Q: What does HSE12s give for Cu$_2$PdSn$_2$ [P$\bar{6}$m2]?
A: The unit-cell volume is 90.98 Å³ and the number of formula units Z is 1.

Q: What does DFT (PBE) give for CaO$_6$Ta$_2$ [P2$_1$/c]?
A: The unit-cell volume (Z = 2) is 235.3 Å³ and the volume per atom is 13.07 Å³.

Q: What does r2SCAN+U give for Ba$_2$NpO$_6$Sc [Fm$\bar{3}$m]?
A: The unit-cell volume (Z = 4) is 612.0 Å³.

Q: What does DFT (PBE) give for RbRhS$_2$ [R$\bar{3}$m]?
A: The unit-cell volume (hexagonal axes) is 257.2 Å³ and the number of formula units Z is 3.